Ti₆Co₈Ni₈Ge₇ [Fm3̄m, cubic]
functional: PBE
net magnetic moment per formula unit: 0.00 μB

SrBe₂B [Cmmm, orthorhombic]
functional: r2SCAN+rVV10
net moment: 0.00 μB per formula unit

Co₃₂Si₁₅B [Pm, monoclinic]
functional: r2SCAN
net magnetic moment per formula unit: 25.84 μB

SrCu₃O₄ [Cmmm, orthorhombic]
functional: r2SCAN+U
magnetic moment: 0.00 μB per formula unit

Mg4Pt5ZnGe5 [I-4]
functional: r2SCAN
magnetic moment: 0.00 μB per formula unit

Ba₂HgCdTe₄ [I4̄2m, tetragonal]
functional: r2SCAN
magnetic moment: 0.00 μB per formula unit

clinopyroxene MgGeO₃
functional: r2SCAN+rVV10
magnetic moment per formula unit: 0.00 μB

CuC₂N₂S₂ [P1̄, triclinic]
functional: optB86b-vdW+SOC
remark: not the ground state
total magnetic moment: 0.96 μB/formula unit

Sr₈Y₃Cu₈CrNb₄O₃₂ [P1, triclinic]
functional: r2SCAN+U
remark: the magnetic order is undecided
total spin moment per formula unit: 3.00 μB

Ca₂Mg₁₄Ag₃ [R3̄m, rhombohedral]
functional: PBEsol
magnetic moment per formula unit: 0.00 μB

Mn₂AlGa₅ [C222, orthorhombic]
functional: r2SCAN
remark: another spin order may be lower
total magnetic moment per formula unit: 6.36 μB

RbPmF₄ [P4/mmm, tetragonal]
functional: r2SCAN
remark: 4f moments left out
total magnetic moment per formula unit: 0.00 μB